Calculated properties

Compound & Symmetry & System & Method & Result \\
\hline
Mg2SmH7 & #92 & - & DFT-r2SCAN & stiffness coefficient c11 127 GPa; stiffness coefficient c12 52.4 GPa; stiffness coefficient c13 37.8 GPa; stiffness coefficient c33 128 GPa; stiffness coefficient c44 47.5 GPa; stiffness coefficient c66 66.8 GPa \\
Sb4O7 & #2 & cell parameters taken from Bi4O7 & DD-r2SCANH & calculated smallest valence-to-conduction band gap at the same k-point 4.212 eV \\